First-principles data

rigid-ion Morse (force field) run on MgZnSn2O6 (R3) finished: unit cell volume (hexagonal axes) = 340.1 Å³, number of formula units Z = 3
r2SCAN run on Na4MoO2N2 (P-1) finished: unit cell volume = 267.7 Å³, number of formula units Z = 2, volume per atom = 14.87 Å³
r2SCAN run on YTiPt6 (P4/mmm) finished: unit cell volume (8 atoms) = 128.9 Å³
revTPSS run on HfGeO4 (hafnium germanate) (I4_1/amd) finished: unit cell volume (Z = 4) = 278.9 Å³
HSE06 run on Cu2NiAg3Al2 (Pm) finished: unit cell volume = 116.0 Å³, number of atoms in the cell = 8
r2SCAN run on CsTi2TaS6 (P63/mcm) finished: unit cell volume (Z = 2) = 532.2 Å³
PBEsol run on Ni6Zn2C (Fm-3m) finished: unit cell volume = 374.1 Å³, number of atoms in the cell = 36
rev-vdW-DF2 run on SnGeSeTe (Pm) finished: unit cell volume = 223.0 Å³, number of formula units Z = 2, volume per atom = 27.88 Å³
PBE+D3(BJ) run on ordered Ta0.5Nb0.5S2 (Cm) finished: unit cell volume = 223.6 Å³, number of atoms in the cell = 12
r2SCAN run on SrGa2Te4 (Cccm) finished: unit cell volume (28 atoms) = 946.9 Å³
r2SCAN+rVV10 run on LiInTeS (I2_12_12_1) finished: unit cell volume = 433.3 Å³, number of formula units Z = 4
r2SCAN run on Zr10ON10 (P1) finished: unit cell volume = 261.7 Å³, number of formula units Z = 1, volume per atom = 12.46 Å³